Calculated properties

Calculations on the (100) surface of LaRhPdGa2 (space group P4/nmm) (4.3 Å film) with r²SCAN yield a γ_surf of 1.18 J m-2. Calculations on Sr₂Au₄SnSb₃ (space group P4̄m2) with r2SCAN+rVV10 yield a strontium electric field gradient (V_zz) of 1.08 ×10²¹ V/m², a strontium electric field gradient (EFG) asymmetry parameter of 0.59, a size of the Sr NMR quadrupolar coupling C_Q of 7.97 MHz, a Sr NQR frequency ν_NQR (highest line) of 1.29 MHz, a tin electric field gradient (V_zz) of -19.1 ×10²¹ V/m² and a tin electric field gradient (EFG) asymmetry parameter of 0.00.